Simulation summary

Calculations on V5Mo2Al in I4/mmm with r²SCAN yield a quadrupole coupling size (Al) of 0.237 MHz and a highest NQR line (Al) of 0.071 MHz. Calculations on RuCuZn6 in Cmmm with r²SCAN yield a quadrupole coupling size (Cu) of 15.0 MHz and a highest NQR line (Cu) of 7.65 MHz. Calculations on Cs3VO3S in P2_1/m with r²SCAN+rVV10 yield a quadrupole coupling size (S) of 6.23 MHz and a highest NQR line (S) of 3.12 MHz. With r²SCAN, we obtain for Mn2CoAl3 in P4/mmm a quadrupole coupling size (Co) of 16.2 MHz and a highest NQR line (Co) of 3.46 MHz. Calculations on K2MgSnCl6 in P21/c with r²SCAN+rVV10 yield a quadrupole coupling size (Mg) of 0.856 MHz, a highest NQR line (Mg) of 0.230 MHz, a field gradient Vzz (Sn) of -0.92 ×10²¹ V/m² and a field gradient's asymmetry (Sn) of 0.83. Calculations on ScMgAg4 in Cmmm with r²SCAN yield a quadrupole coupling size (Mg) of 2.99 MHz and a highest NQR line (Mg) of 0.881 MHz. Calculations on BaSrPbMn2Al9O20 in P1 with r²SCAN+U yield a quadrupole coupling size (Sr) of 38.5 MHz, a highest NQR line (Sr) of 6.40 MHz, a field gradient Vzz (Pb) of -25.1 ×10²¹ V/m² and a field gradient's asymmetry (Pb) of 0.17. With r²SCAN, we obtain for K2Ba(SO4)2 in R-3m a quadrupole coupling size (Ba) of 78.7 MHz, a highest NQR line (Ba) of 39.3 MHz, a field gradient Vzz (S) of -0.175 ×10²¹ V/m², a field gradient's asymmetry (S) of 0.00, a quadrupole coupling size (S) of 0.294 MHz and a highest NQR line (S) of 0.147 MHz. With r²SCAN, we obtain for PaRuGa2 in P2_1/m a quadrupole coupling size (Ga) of 21.4 MHz and a highest NQR line (Ga) of 11.6 MHz. Calculations on dimolybdenum nitride in P6_3/mmc with r²SCAN yield a quadrupole coupling size (N) of 0.203 MHz and a highest NQR line (N) of 0.152 MHz. With r²SCAN, we obtain for La2MgCoSn in P4/mmm a quadrupole coupling size (Mg) of 19.9 MHz, a highest NQR line (Mg) of 5.97 MHz, a field gradient Vzz (Co) of -13.1 ×10²¹ V/m², a field gradient's asymmetry (Co) of 0.00, a quadrupole coupling size (Co) of 133 MHz and a highest NQR line (Co) of 28.5 MHz. With r²SCAN, we obtain for beta-copper pyrovanadate a quadrupole coupling size (V) of 4.14 MHz and a highest NQR line (V) of 0.872 MHz. Calculations on ScHf2Cu4Ge4 in Immm with r²SCAN yield a quadrupole coupling size (Hf) of 703 MHz, a highest NQR line (Hf) of 144 MHz, a field gradient Vzz (Cu) of -1.31 ×10²¹ V/m², a field gradient's asymmetry (Cu) of 0.29, a quadrupole coupling size (Cu) of 6.95 MHz and a highest NQR line (Cu) of 3.52 MHz. With r²SCAN, we obtain for BaHAsO4·H2O in Pbca a quadrupole coupling size (As) of 77.3 MHz and a highest NQR line (As) of 38.7 MHz. Calculations on Tl3BrCl2 in Immm with r²SCAN+rVV10 yield a quadrupole coupling size (Cl) of 0.419 MHz and a highest NQR line (Cl) of 0.224 MHz. Calculations on MnCrTeO6 in C2/c with r²SCAN+U yield a quadrupole coupling size (Cr) of 4.28 MHz, a highest NQR line (Cr) of 2.26 MHz, a field gradient Vzz (Te) of -11.9 ×10²¹ V/m² and a field gradient's asymmetry (Te) of 0.25. Calculations on V2MnFe in P4/mmm with r²SCAN yield a quadrupole coupling size (Mn) of 4.33 MHz, a highest NQR line (Mn) of 1.30 MHz, a field gradient Vzz (Fe) of 0.77 ×10²¹ V/m² and a field gradient's asymmetry (Fe) of 0.00. Calculations on C12H9BrN2O2S in P-1 with r²SCAN+rVV10 yield a quadrupole coupling size (Br) of 548 MHz and a highest NQR line (Br) of 274 MHz. Calculations on Mn6NiPdN2 in P4/mmm with r²SCAN yield a quadrupole coupling size (N) of 0.249 MHz and a highest NQR line (N) of 0.212 MHz. With r²SCAN, we obtain for SrPdS2 in Cmcm a quadrupole coupling size (S) of 20.4 MHz and a highest NQR line (S) of 10.3 MHz. With r²SCAN, we obtain for LaCoPdGe2 in I-4m2 a quadrupole coupling size (Co) of 10.4 MHz, a highest NQR line (Co) of 2.24 MHz, a field gradient Vzz (Pd) of 0.39 ×10²¹ V/m², a field gradient's asymmetry (Pd) of 0.02, a quadrupole coupling size (Pd) of 6.25 MHz and a highest NQR line (Pd) of 1.87 MHz. With r²SCAN, we obtain for Mn2ScZrS6 in R3 a quadrupole coupling size (Zr) of 1.35 MHz and a highest NQR line (Zr) of 0.406 MHz. With r²SCAN, we obtain for Cu2ZrTe2S in C2/m a quadrupole coupling size (S) of 8.05 MHz and a highest NQR line (S) of 4.24 MHz. Calculations on CaCoGa3 in C2/m with r²SCAN yield a quadrupole coupling size (Co) of 14.1 MHz and a highest NQR line (Co) of 2.96 MHz. Calculations on YAg2InO4 in P-3m1 with r²SCAN yield a quadrupole coupling size (In) of 183 MHz and a highest NQR line (In) of 30.4 MHz. With r²SCAN+U+rVV10, we obtain for K2MgMnBr6 in P2_1/c a quadrupole coupling size (Mg) of 0.619 MHz, a highest NQR line (Mg) of 0.179 MHz, a field gradient Vzz (Mn) of 0.38 ×10²¹ V/m², a field gradient's asymmetry (Mn) of 0.45, a quadrupole coupling size (Mn) of 3.06 MHz and a highest NQR line (Mn) of 0.885 MHz. Calculations on barium lanthanum indate in P2_1/c with r²SCAN yield a quadrupole coupling size (La) of 57.3 MHz, a highest NQR line (La) of 11.3 MHz, a field gradient Vzz (In) of -5.59 ×10²¹ V/m², a field gradient's asymmetry (In) of 0.65, a quadrupole coupling size (In) of 104 MHz and a highest NQR line (In) of 16.8 MHz. Calculations on SrCaCe2As4 in P2/m with r²SCAN+rVV10 yield a quadrupole coupling size (Ca) of 0.508 MHz and a highest NQR line (Ca) of 0.109 MHz. With r²SCAN, we obtain for KInGe in P4/nmm a quadrupole coupling size (In) of 99.9 MHz, a highest NQR line (In) of 16.7 MHz, a field gradient Vzz (Ge) of -3.45 ×10²¹ V/m², a field gradient's asymmetry (Ge) of 0.00, a quadrupole coupling size (Ge) of 16.3 MHz and a highest NQR line (Ge) of 2.72 MHz. Calculations on CsK2HgF6 in P2_1/c with r²SCAN yield a quadrupole coupling size (K) of 3.32 MHz and a highest NQR line (K) of 1.79 MHz. Calculations on C14H12BrNO4 in C2 with r²SCAN+rVV10 yield a quadrupole coupling size (Br) of 538 MHz and a highest NQR line (Br) of 269 MHz. With r²SCAN, we obtain for MnPt3Ge in P-1 a quadrupole coupling size (Ge) of 34.0 MHz and a highest NQR line (Ge) of 5.67 MHz.